DFT results

compound, symmetry, case, method, result, observed
OsHg intermetallic, #123, no spin, r2SCAN meta-GGA, calculated density 19.10 g/cc; atomisation energy per atom 3.06 eV/atom; density of states at the Fermi energy 1.48 per eV per atom, -
TlNiSb2O8, #71, -, r2SCAN meta-GGA, calculated density 7.31 g/cc; atomisation energy per atom 4.10 eV/atom, -
Sr4Ni3O9 (strontium nickel oxide), #5, -, r2SCAN meta-GGA, calculated density 5.51 g/cc; signed distance to the hull of all other phases (positive above) 31 meV per atom; atomisation energy per atom 5.01 eV/atom, -
Pb2CaI6, P3m1, -, PBE+D3(BJ), calculated density 5.471 g/cc; mean nearest-neighbour distance 3.199 Å; lattice parameter along the a axis 4.507 Å; unit-cell edge length c 20.97 Å; Ca-site bond length averaged over the 6 nearest neighbours 3.134 Å, -
HgCl2 (mercury chloride), #166, -, r2SCAN+D4, calculated density 5.80 g/cc; signed distance to the hull of all other phases (positive above) 33 meV per atom, HgCl2 (Pnma): density = 5.42 g/cm³ (293 K)
TlCuZrTe3, Cmcm, -, r2SCAN+rVV10, calculated density 7.36 g/cc; signed distance to the hull of all other phases (positive above) -23 meV per atom; atomisation energy per atom 4.01 eV/atom, -
SrBi2O3(TeO3), #36, -, r2SCAN meta-GGA, calculated density 7.55 g/cc; signed distance to the hull of all other phases (positive above) 23 meV per atom; atomisation energy per atom 4.24 eV/atom, -
Zn5Sb2Br4, C2, -, r2SCAN+rVV10, calculated density 4.24 g/cc; atomisation energy per atom 2.30 eV/atom, -
CaRe2O7, Cmc21, -, r2SCAN meta-GGA, calculated density 7.03 g/cc; signed distance to the hull of all other phases (positive above) 109 meV per atom; atomisation energy per atom 5.74 eV/atom, -
Bi2HfO4Te, #123, -, r2SCAN meta-GGA, calculated density 9.98 g/cc; signed distance to the hull of all other phases (positive above) 110 meV per atom; atomisation energy per atom 4.98 eV/atom, -
Bi2CuO2Br3, #111, -, vdW-DF3-opt2, calculated density 7.31 g/cc; signed distance to the hull of all other phases (positive above) 17 meV per atom, -
Re2Ir2B5 (rhenium iridium boride), #194, -, r2SCAN meta-GGA, calculated density 14.81 g/cc; signed distance to the hull of all other phases (positive above) 73 meV per atom; atomisation energy per atom 7.01 eV/atom; density of states at the Fermi energy 0.34 per eV per atom, -